Calculated properties

Formula	Symmetry	experiment	Functional	Result
rhombohedral aluminum monotelluride (AlTe)	R3̄m	-	r²SCAN+rVV10	density of states effective mass for electrons 1.4 m0; effective density of states in the conduction band at 300 K 4.2e+19 cm⁻³; splitting between the lowest and second-lowest conduction bands 0.44 eV; effective mass of a hole (m*_h) 0.40 m0; effective hole mass for density of states calculations 0.66 m0; effective density of states in the valence band at 300 K 1.3e+19 cm⁻³
tetragonal RbPb₂Br₅	I4/mcm	a = 8.43, c = 14.5 Å (K3_4)	r²SCAN0	lattice parameter a 8.460 Å; length of lattice vector c 14.846 Å
tetragonal Mg₂FeIr₅B₂	P4/mbm	-	r²SCAN	shortest Ir–B bond length 2.16 Å; shortest Fe–Ir bond length 2.57 Å; shortest Mg–B bond length 2.62 Å
triclinic Cs₂Hg₃Ge₂S₈	P1̄	-	r²SCAN+rVV10	energy above the convex hull 0.0 meV/atom; energy of cohesion 3.10 eV atom⁻¹; mass density 5.06 g/cm³; formation enthalpy with spin-orbit coupling -0.673 eV atom⁻¹
monoclinic Ga₂AlSbAs₂	Cm	-	PET-OMat-S (machine-learned potential)	compression modulus 56 GPa
rhombohedral Rb₅AuSb₂	R3̄m	-	r²SCAN+rVV10	main component V_zz of the EFG tensor at Sb 11.6 ×10²¹ V/m²; electric field gradient asymmetry η at the antimony nucleus 0.00; Sb NQCC (absolute value) 152 MHz; highest Sb NQR frequency 45.7 MHz
orthorhombic CaPt₅Ge₂	Immm	-	r²SCAN	V/N 17.3 Å³/atom
triclinic C₂₂H₁₈CuN₁₀O₁₄S₄	P1̄	-	r²SCAN+rVV10	density of states effective mass for electrons 10 m0; effective density of states in the conduction band at 300 K 8.4e+20 cm⁻³; splitting between the lowest CB and the next like-spin CB 0.22 eV; separation between the spin-up and spin-down conduction band minima 0.24 eV; effective mass of a hole (m*_h) 22 m0; effective hole mass for density of states calculations 10 m0